DFT results

Q: What does HSE06 give for InGa4P3As2 in Imm2?
A: The unit cell volume is 444.0 Å³ and the number of formula units Z is 2.

Task: estimate the r2SCAN result for hexagonal Mg2 Rh1 Te3 in P63/mmc, #194.
Answer: cell volume 291.7 Å³ and number of atoms in the cell 12

Task: estimate the r2SCAN result for orthorhombic Al3 Cs1 Si1 in Pnma, #62.
Answer: conventional cell volume (Z = 4) 589.0 Å³

Task: estimate the r2SCAN+U result for monoclinic Ge2 Na1 O6 V1 in C2/c, #15.
Answer: conventional cell volume 463.2 Å³, number of atoms in the cell 40 and volume per atom 11.58 Å³

Q: What does r2SCAN give for monoclinic Au1 Ba1 Sb1 Te3 in P21/m, #11?
A: The volume of the conventional unit cell (12 atoms) is 405.8 Å³ and the volume per atom is 33.81 Å³.

Q: What does r2SCAN+rVV10 give for triclinic B2 H8 Hg3 Te2 in P1, #1?
A: The conventional cell volume (15 atoms) is 236.0 Å³.

Task: estimate the r2SCAN result for tetragonal Ca1 Sc2 Si2 in P4/mbm, #127.
Answer: unit cell volume (Z = 4) 432.4 Å³

Task: estimate the r2SCAN result for cubic Al5 Cu3 in F-43m, #216.
Answer: unit cell volume (96 atoms) 1498 Å³

Task: estimate the rev-vdW-DF2 result for AcInTeSe in I-4m2.
Answer: volume of the conventional unit cell 568.8 Å³ and number of atoms in the cell 16

Task: estimate the r2SCAN result for hexagonal B4 C4 Na3 in P-6m2, #187.
Answer: unit cell volume (Z = 1) 111.8 Å³

Q: What does PBEsol give for monoclinic Pb1 Se6 Sn5 in C2/m, #12?
A: The unit cell volume (24 atoms) is 639.1 Å³.

Q: What does r2SCAN give for monoclinic As1 Hg1 Sb1 Sn3 in P21/m, #11?
A: The unit cell volume (Z = 2) is 323.3 Å³.

Task: estimate the r2SCAN+SOC result for orthorhombic Ir1 Mo1 Pt1 Ta1 in Pmmm, #47.
Answer: volume of the conventional unit cell (4 atoms) 61.54 Å³ and volume per atom 15.38 Å³

Q: What does PBE give for tetragonal Ca2 O6 Ti1 Zr1 in P4/mmm, #123?
A: The unit cell volume is 130.3 Å³ and the number of formula units Z is 1.

Task: estimate the r2SCAN result for orthorhombic Co1 N3 Th2 in Immm, #71.
Answer: unit-cell volume 169.1 Å³ and number of atoms in the cell 12

Task: estimate the rVV10 result for trigonal Pt3 Se5 Te1 in P3m1, #156.
Answer: unit-cell volume (9 atoms) 202.6 Å³